Calculated properties

formula, symmetry, theory, result
rocksalt lanthanum nitride, -, MACE-MPA-0 (machine-learned potential), volume of the unit cell 148.9 Å³; number of atoms in the cell 8
In₃Li₅O₄, C2/m, SevenNet-0 (machine-learned potential), volume of the unit cell 366.7 Å³; number of formula units Z 2
CuOSSc, P4/nmm, PBEsol, unit cell volume 105.5 Å³; number of atoms in the cell 8
Mg₂STe, Cm, r2SCAN, unit cell volume 884.8 Å³; number of atoms in the cell 32
InAl3Sb4, R3m, r2SCAN, unit cell volume (hexagonal axes) 739.7 Å³; number of formula units Z 3
CeOS, F4̄3m, PBEsol, cell volume 217.7 Å³; number of atoms in the cell 12
C₄GeSi₅, Cm, PET-OMAD-S (machine-learned potential), cell volume 238.2 Å³; number of formula units Z 2; volume per atom 11.91 Å³
C₂Ge₂SnTa₅, R3m, PET-MAD-S 1.6 (machine-learned potential), "cell volume (hexagonal axes, 30 atoms) 527.7 Å³"
CTaTi, I4₁md, HSE06, volume of the unit cell (Z = 8) 319.3 Å³
Na2AgI4, C2/m, r2SCAN, unit cell volume (Z = 2) 510.2 Å³
AuHg₃Mg₄, P4/mmm, r2SCAN, unit cell volume 157.8 Å³; number of formula units Z 1
ScHfNi4Al2, P-6m2, r2SCAN, volume of the conventional unit cell (Z = 1) 114.3 Å³
PtO, P42/mmc, r2SCAN, volume of the unit cell 51.52 Å³; number of atoms in the cell 4
As₂Ga₂InSb, Imm2, PBEsol, unit cell volume 315.8 Å³; number of atoms in the cell 12; volume per atom 26.32 Å³
niobium dioxide, P6₃/mmc, LDA, conventional cell volume 71.58 Å³; number of atoms in the cell 6
HfZrN2, R-3m, r2SCAN, volume of the unit cell (hexagonal axes) 142.1 Å³; number of formula units Z 3